{"formula": "BaCu4TiO17P4", "sg": "#90", "xc": "r2SCAN meta-GGA", "root mean square atomic displacement (Ba, ∥ c, 298 K) [angstrom]": 0.085, "rms thermal displacement of Ba atoms normal to the c axis at 298 K [angstrom]": 0.104, "root mean square atomic displacement (Cu, ∥ c, 298 K) [angstrom]": 0.093, "rms thermal displacement of Cu atoms normal to the c axis at 298 K [angstrom]": 0.085, "root mean square atomic displacement (Ti, ∥ c, 298 K) [angstrom]": 0.065, "rms thermal displacement of Ti atoms normal to the c axis at 298 K [angstrom]": 0.072}
{"formula": "SnSi2O6", "sg": "#15", "xc": "r2SCAN meta-GGA", "rms vibrational amplitude of O in the a direction at 298 K [angstrom]": 0.079, "RMS atomic displacement (O, b axis, 298 K) [angstrom]": 0.090, "root mean square atomic displacement (O, ∥ c, 298 K) [angstrom]": 0.084}